PET-MAD-S 1.6 (machine-learned potential) run on VLi2KO4 in I-42m, no. 121 finished: unit cell volume (Z = 2) = 198.6 Å³